Simulation summary

1. IrNiGeSi (P4mm, #99): GGA-PBEsol conventional cell volume 52.89 Å³, number of atoms in the cell 4
2. niobium(IV) selenide (NbSe₂) (Cm, #8): GFN1-xTB (tight binding) conventional cell volume (Z = 2) 105.7 Å³
3. tetragonal zirconium trialuminide: HSE06+D3 conventional cell volume 262.7 Å³, number of atoms in the cell 16
4. Co5Ga4Al (P4/mmm): MACE-MPA-0 (machine-learned potential) conventional cell volume 118.8 Å³, number of formula units Z 1, volume per atom 11.88 Å³